DFT results

CoNi4Pd3 in Cmmm
functional: EAM (force field)
volume of the unit cell: 202.1 Å³
number of atoms in the cell: 16

YInO2 in P63/mmc
functional: PBE
volume of the unit cell (Z = 2): 135.0 Å³

Fe2AsBr in #160
functional: PBEsol
remark: not the ground state
volume of the unit cell (hexagonal axes, 12 atoms): 198.5 Å³

wurtzite-kesterite Cu2ZnSiSe4
functional: r²SCAN
volume of the unit cell: 338.4 Å³
number of atoms in the cell: 16

LaCo2Ru in #166
functional: r²SCAN
volume of the unit cell (hexagonal axes, Z = 3): 227.6 Å³

CaLaGa4 in F-43m
functional: PBEsol
volume of the unit cell (Z = 4): 491.1 Å³

ordered GaSe0.25S0.75 in #156
functional: PBE+D3(BJ)
volume of the unit cell (8 atoms): 177.2 Å³

ordered Zn0.75Hg0.25Sn2 in #221
functional: r2SCAN+SOC
volume of the unit cell (12 atoms): 310.4 Å³

Ga4TeS3 in P1
functional: SevenNet-0+D3(BJ) (machine-learned potential)
volume of the unit cell (8 atoms): 188.7 Å³

AsHCl2 in #19
functional: r2SCAN+D4
volume of the unit cell: 352.2 Å³
number of atoms in the cell: 16

MgSnS3 in #1
functional: MACE-MPA-0 (machine-learned potential)
volume of the unit cell: 226.6 Å³
number of formula units Z: 2

Si3C2Sn in #119
functional: PBE
volume of the unit cell: 186.8 Å³
number of formula units Z: 2
volume per atom: 15.57 Å³

Na2PdCl6 in P-31m
functional: vdW-DF-cx
volume of the unit cell (9 atoms): 239.3 Å³

Mg4IrPtIn2 in #187
functional: vdW-DF3-opt1
volume of the unit cell: 154.0 Å³
number of atoms in the cell: 8
volume per atom: 19.24 Å³

MoW2O9 in #65
functional: LDA+U
volume of the unit cell: 355.2 Å³
number of atoms in the cell: 24

Zr2AuAl3 in R-3m
functional: HSE06
volume of the unit cell (hexagonal axes, 18 atoms): 317.4 Å³

KNa5H4F2 in #8
functional: LDA
volume of the unit cell (24 atoms): 317.2 Å³

PbZnNCl in #156
functional: LDA
volume of the unit cell: 84.92 Å³
number of atoms in the cell: 4
volume per atom: 21.23 Å³

YbSiF6 in #166
functional: r²SCAN
volume of the unit cell (hexagonal axes, Z = 3): 263.0 Å³

CaAs2O6 in #193
functional: r²SCAN
volume of the unit cell: 208.1 Å³
number of atoms in the cell: 18
volume per atom: 11.56 Å³

LiCuS in #216
functional: HSE06
volume of the unit cell: 171.8 Å³
number of formula units Z: 4
volume per atom: 14.32 Å³

LaMnCrGe2 in #119
functional: PET-OMat-S (machine-learned potential)
remark: not the ground state
volume of the unit cell: 189.1 Å³
number of atoms in the cell: 10
volume per atom: 18.91 Å³

Ga5N3As2 in #8
functional: PBEsol
volume of the unit cell: 303.0 Å³
number of formula units Z: 2

SrPd2Zn in #166
functional: r²SCAN
volume of the unit cell (hexagonal axes, 36 atoms): 691.9 Å³

CaOsO3 in #140
functional: PBE
volume of the unit cell: 240.9 Å³
number of atoms in the cell: 20

Ba3NiOs2O9 in P-3m1
functional: r2SCAN+U
volume of the unit cell (Z = 1): 196.2 Å³

Ru3As2 in #164
functional: SevenNet-0 (machine-learned potential)
volume of the unit cell (Z = 1): 78.74 Å³

WMoSSe2Te in P3m1
functional: r2SCAN+D3(BJ)
volume of the unit cell: 251.2 Å³
number of atoms in the cell: 12

LuSi in Cmcm
functional: HSEsol
volume of the unit cell: 157.0 Å³
number of atoms in the cell: 8

Mg4AuAl in #97
functional: BEEF-vdW
volume of the unit cell (12 atoms): 249.8 Å³

ScRu2 in #227
functional: r²SCAN
volume of the unit cell (Z = 8): 388.1 Å³

ordered Sn0.25Ge0.75 in #160
functional: LDA
volume of the unit cell (hexagonal axes, 12 atoms): 305.1 Å³
volume per atom: 25.42 Å³